Calculated properties

crystal & symmetry & functional & remark & result \\
\hline
ScTi2 & Cmcm & r2SCAN meta-GGA & The state that began with all its spins parallel has lost its moments, and lies 15 meV per spin above this order in r2SCAN, which is far less than parallel spins do in the model. So its spins don't follow the model, and none of these values can be relied on & θCW -445 K; spin-wave bandwidth 367 meV; maximum magnon velocity 130 km s⁻¹ \\
BaCr(PO4)2 & C2/m & r²SCAN+U & - & θCW 37 K \\